First-principles data

Crystal, Symmetry, Case, Functional, Result
TbPdSn, Pnma, Sn-119 Mossbauer data, DFT-r2SCAN, isomer shift at Sn nuclei (CaSnO3 or SnO2 standard) 1.67 mm/s; tin quadrupole splitting Δ -0.95 mm/s; main component Vzz of the EFG tensor at Sn 11.5 ×10²¹ V/m²; (Vxx − Vyy)/Vzz at the Sn site 0.01
α-Li2MnSnS4, -, Sn-119 Mossbauer data, DFT-r2SCAN, isomer shift at Sn nuclei (CaSnO3 or SnO2 standard) 1.31 mm/s; tin quadrupole splitting Δ -0.07 mm/s; main component Vzz of the EFG tensor at Sn 0.88 ×10²¹ V/m²; (Vxx − Vyy)/Vzz at the Sn site 0.39
Ba2Au4SnBi3, P-4m2, 119Sn Mössbauer spectrum, r2SCAN+rVV10, isomer shift at Sn nuclei (CaSnO3 or SnO2 standard) 2.36 mm/s; tin quadrupole splitting Δ 1.10 mm/s; main component Vzz of the EFG tensor at Sn -13.2 ×10²¹ V/m²; (Vxx − Vyy)/Vzz at the Sn site 0.00
CaSn3, Pm-3m, Sn-119 Mossbauer data, DFT-r2SCAN, isomer shift at Sn nuclei (CaSnO3 or SnO2 standard) 2.59 mm/s; tin quadrupole splitting Δ -1.06 mm/s; main component Vzz of the EFG tensor at Sn 12.8 ×10²¹ V/m²; (Vxx − Vyy)/Vzz at the Sn site 0.00
La2Pt4Al3Sn, P-4m2, Sn-119 Mossbauer data, DFT-r2SCAN, isomer shift at Sn nuclei (CaSnO3 or SnO2 standard) 1.53 mm/s; tin quadrupole splitting Δ 0.44 mm/s; main component Vzz of the EFG tensor at Sn -5.35 ×10²¹ V/m²; (Vxx − Vyy)/Vzz at the Sn site 0.00
Hf2NbSn, P4/mmm, Sn-119 Mossbauer data, DFT-r2SCAN, isomer shift at Sn nuclei (CaSnO3 or SnO2 standard) 1.62 mm/s; tin quadrupole splitting Δ 0.36 mm/s; main component Vzz of the EFG tensor at Sn -4.38 ×10²¹ V/m²; (Vxx − Vyy)/Vzz at the Sn site 0.00
ScHf2Sn, Cmcm, Sn-119 Mossbauer data, DFT-r2SCAN, isomer shift at Sn nuclei (CaSnO3 or SnO2 standard) 1.70 mm/s; tin quadrupole splitting Δ 0.25 mm/s; main component Vzz of the EFG tensor at Sn -2.94 ×10²¹ V/m²; (Vxx − Vyy)/Vzz at the Sn site 0.35
SrPb2SnBr8, P2/m, Sn-119 Mossbauer data, r2SCAN+rVV10, isomer shift at Sn nuclei (CaSnO3 or SnO2 standard) 4.21 mm/s; tin quadrupole splitting Δ 0.15 mm/s; main component Vzz of the EFG tensor at Sn -1.64 ×10²¹ V/m²; (Vxx − Vyy)/Vzz at the Sn site 0.64
Ni2NbSn, P63/mmc, Sn-119 Mossbauer data, DFT-r2SCAN, isomer shift at Sn nuclei (CaSnO3 or SnO2 standard) 1.34 mm/s; tin quadrupole splitting Δ -1.07 mm/s; main component Vzz of the EFG tensor at Sn 12.9 ×10²¹ V/m²; (Vxx − Vyy)/Vzz at the Sn site 0.00
Pb3SnTe4, P4/mmm, Sn-119 Mossbauer data, r2SCAN+rVV10, isomer shift at Sn nuclei (CaSnO3 or SnO2 standard) 3.57 mm/s; tin quadrupole splitting Δ 0.02 mm/s; main component Vzz of the EFG tensor at Sn -0.25 ×10²¹ V/m²; (Vxx − Vyy)/Vzz at the Sn site 0.00
Mg3Rh2IrSn3, P-62m, Sn-119 Mossbauer data, DFT-r2SCAN, isomer shift at Sn nuclei (CaSnO3 or SnO2 standard) 1.69 mm/s; tin quadrupole splitting Δ -1.01 mm/s; main component Vzz of the EFG tensor at Sn 11.5 ×10²¹ V/m²; (Vxx − Vyy)/Vzz at the Sn site 0.58
Sr2InSnN, P21/m, Sn-119 Mossbauer data, r2SCAN+rVV10, isomer shift at Sn nuclei (CaSnO3 or SnO2 standard) 1.95 mm/s; tin quadrupole splitting Δ 0.31 mm/s; main component Vzz of the EFG tensor at Sn -3.65 ×10²¹ V/m²; (Vxx − Vyy)/Vzz at the Sn site 0.48
LaScMgSn2, I-4m2, Sn-119 Mossbauer data, DFT-r2SCAN, isomer shift at Sn nuclei (CaSnO3 or SnO2 standard) 1.86 mm/s; tin quadrupole splitting Δ 1.32 mm/s; main component Vzz of the EFG tensor at Sn -14.6 ×10²¹ V/m²; (Vxx − Vyy)/Vzz at the Sn site 0.75
AgIn5Sn, C2/c, Sn-119 Mossbauer data, DFT-r2SCAN, isomer shift at Sn nuclei (CaSnO3 or SnO2 standard) 2.71 mm/s; tin quadrupole splitting Δ -0.37 mm/s; main component Vzz of the EFG tensor at Sn 4.35 ×10²¹ V/m²; (Vxx − Vyy)/Vzz at the Sn site 0.36
Hf2Pt9Sn, P4/mmm, 119Sn Mössbauer spectrum, DFT-r2SCAN, isomer shift at Sn nuclei (CaSnO3 or SnO2 standard) 1.45 mm/s; tin quadrupole splitting Δ -0.19 mm/s; main component Vzz of the EFG tensor at Sn 2.27 ×10²¹ V/m²; (Vxx − Vyy)/Vzz at the Sn site 0.00
Ba2Pd6InSn, C2/m, 119Sn Mössbauer spectrum, DFT-r2SCAN, isomer shift at Sn nuclei (CaSnO3 or SnO2 standard) 1.73 mm/s; tin quadrupole splitting Δ 1.64 mm/s; main component Vzz of the EFG tensor at Sn -19.7 ×10²¹ V/m²; (Vxx − Vyy)/Vzz at the Sn site 0.06
Bi3SnSe6, P21/m, Sn-119 Mossbauer data, r2SCAN+rVV10, isomer shift at Sn nuclei (CaSnO3 or SnO2 standard) 2.68 mm/s; tin quadrupole splitting Δ -0.18 mm/s; main component Vzz of the EFG tensor at Sn 2.06 ×10²¹ V/m²; (Vxx − Vyy)/Vzz at the Sn site 0.66
Pd2Sn, P63/mmc, Sn-119 Mossbauer data, DFT-r2SCAN, isomer shift at Sn nuclei (CaSnO3 or SnO2 standard) 1.55 mm/s; tin quadrupole splitting Δ -1.06 mm/s; main component Vzz of the EFG tensor at Sn 12.7 ×10²¹ V/m²; (Vxx − Vyy)/Vzz at the Sn site 0.00
Mg3Ni2Sn2, R-3m, Sn-119 Mossbauer data, DFT-r2SCAN, isomer shift at Sn nuclei (CaSnO3 or SnO2 standard) 1.75 mm/s; tin quadrupole splitting Δ -2.00 mm/s; main component Vzz of the EFG tensor at Sn 24.2 ×10²¹ V/m²; (Vxx − Vyy)/Vzz at the Sn site 0.00
ScPdSn4, I4/mcm, Sn-119 Mossbauer data, DFT-r2SCAN, isomer shift at Sn nuclei (CaSnO3 or SnO2 standard) 2.21 mm/s; tin quadrupole splitting Δ 0.84 mm/s; main component Vzz of the EFG tensor at Sn 8.84 ×10²¹ V/m²; (Vxx − Vyy)/Vzz at the Sn site 1
Y8SnGe3Te4, R-3m, Sn-119 Mossbauer data, r2SCAN+rVV10, isomer shift at Sn nuclei (CaSnO3 or SnO2 standard) 1.92 mm/s; tin quadrupole splitting Δ -0.01 mm/s; main component Vzz of the EFG tensor at Sn 0.133 ×10²¹ V/m²; (Vxx − Vyy)/Vzz at the Sn site 0.00
Y4Ni2SnGe4, C2/m, 119Sn Mössbauer spectrum, DFT-r2SCAN, isomer shift at Sn nuclei (CaSnO3 or SnO2 standard) 2.01 mm/s; tin quadrupole splitting Δ 1.62 mm/s; main component Vzz of the EFG tensor at Sn -19.4 ×10²¹ V/m²; (Vxx − Vyy)/Vzz at the Sn site 0.27
MgSnGeBr6, P42nm, Sn-119 Mossbauer data, r2SCAN+rVV10, isomer shift at Sn nuclei (CaSnO3 or SnO2 standard) 4.24 mm/s; tin quadrupole splitting Δ 0.24 mm/s; main component Vzz of the EFG tensor at Sn 2.55 ×10²¹ V/m²; (Vxx − Vyy)/Vzz at the Sn site 0.97
Ba8In2Sn, C2/m, 119Sn Mössbauer spectrum, DFT-r2SCAN, isomer shift at Sn nuclei (CaSnO3 or SnO2 standard) 2.01 mm/s; tin quadrupole splitting Δ 0.71 mm/s; main component Vzz of the EFG tensor at Sn -8.01 ×10²¹ V/m²; (Vxx − Vyy)/Vzz at the Sn site 0.67
Sc4AuSnN2, P-6m2, Sn-119 Mossbauer data, DFT-r2SCAN, isomer shift at Sn nuclei (CaSnO3 or SnO2 standard) 2.14 mm/s; tin quadrupole splitting Δ 2.75 mm/s; main component Vzz of the EFG tensor at Sn -33.1 ×10²¹ V/m²; (Vxx − Vyy)/Vzz at the Sn site 0.00
Na2FeSn(PO4)3, C2, Sn-119 Mossbauer data, DFT-r2SCAN, isomer shift at Sn nuclei (CaSnO3 or SnO2 standard) -0.29 mm/s; tin quadrupole splitting Δ -0.10 mm/s; main component Vzz of the EFG tensor at Sn 1.05 ×10²¹ V/m²; (Vxx − Vyy)/Vzz at the Sn site 0.81
Ca6SnO8, Fm-3m, 119Sn Mössbauer spectrum, DFT-r2SCAN, isomer shift at Sn nuclei (CaSnO3 or SnO2 standard) 0.24 mm/s; tin quadrupole splitting Δ 0.00 mm/s
ZrSnSe3S, Pmn21, Sn-119 Mossbauer data, r2SCAN+rVV10, isomer shift at Sn nuclei (CaSnO3 or SnO2 standard) 1.41 mm/s; tin quadrupole splitting Δ -0.56 mm/s; main component Vzz of the EFG tensor at Sn 6.77 ×10²¹ V/m²; (Vxx − Vyy)/Vzz at the Sn site 0.02
SrPtSn, P-62m, Sn-119 Mossbauer data, DFT-r2SCAN, isomer shift at Sn nuclei (CaSnO3 or SnO2 standard) 1.93 mm/s; tin quadrupole splitting Δ -0.66 mm/s; main component Vzz of the EFG tensor at Sn 7.32 ×10²¹ V/m²; (Vxx − Vyy)/Vzz at the Sn site 0.76